Calculated properties

[N12] cubic LaMn₇O₁₂ (Im3̄): magnetic moment = 26.65 μB/formula unit